First-principles data

When Bi3Ta on amorphous Al2O3 is calculated with r2SCAN with HSE06 band edges (remark: a learned potential made the glass; doubtful), the hole barrier is 3.871 eV.
We ran r2SCAN with HSE06 band edges on a-ZrO2 with an AlSc overlayer (remark: a learned potential made the glass; doubtful) and found that its hole barrier is 4.23 eV.
When a-ZrO2 with a largely disordered Zn3Nb overlayer is calculated with r2SCAN with HSE06 band edges (remark: a learned potential made the glass; doubtful), the hole barrier is 3.956 eV.
When a-HfO2 with a largely disordered AgNi overlayer is calculated with r2SCAN with HSE06 band edges (remark: a learned potential made the glass; doubtful), the hole barrier is 3.684 eV.
We ran r2SCAN with HSE06 band edges on a-HfO2 with a RuW overlayer (remark: a learned potential made the glass; doubtful) and found that its hole barrier is 3.78 eV.
When a-SiO2 with a Ga3Ti overlayer is calculated with r2SCAN with HSE06 band edges (remark: a learned potential made the glass; doubtful), the hole barrier is 4.98 eV.
When largely disordered BeTl on amorphous Al2O3 with 7 O/nm² between them is calculated with r2SCAN with HSE06 band edges (remark: a learned potential made the glass; doubtful), the hole barrier is 4.119 eV.
When a-ZrO2 with a crystalline Ta3MoN4 overlayer, with 7 O/nm² at the interface is calculated with r2SCAN with HSE06 band edges (remark: a learned potential made the glass; doubtful), the hole barrier is 3.076 eV.
We ran r2SCAN with hybrid band edges on a-Al0.9Sc0.1O1.5 on GaN (remark: a learned potential made the glass) and found that its hole barrier is 1.421 eV.
When a-Al0.7Sr0.3O1.35 on GaN is calculated with r2SCAN with hybrid band edges (remark: a learned potential made the glass), the hole barrier is 1.24 eV.
We ran r2SCAN with HSE06 band edges on a-HfO2 with a CaSi3 overlayer (remark: a learned potential made the glass; doubtful) and found that its hole barrier is 4.55 eV.
We ran r2SCAN with HSE06 band edges on a-ZrO2 with an Ir3Ti overlayer (remark: a learned potential made the glass; doubtful) and found that its hole barrier is 3.292 eV.